DFT results

| Compound | Space group | Functional | Unit cell volume (Z = 4) [Å³] | Volume per atom [Å³] |
|---|---|---|---|---|
| tetragonal S2Si | I-42d, No. 122 | PBE+D3(BJ) | 252.0 | 21.00 |